BaSrAuAl [R3m] was studied in r²SCAN+rVV10, where its μ_0M_s equals 0.044 T and its Fermi-level spin polarization equals 35 %.
K₂TlTiCl₆ [P1̄] was studied in r²SCAN+U+rVV10, where its μ_0M_s equals 0.040 T.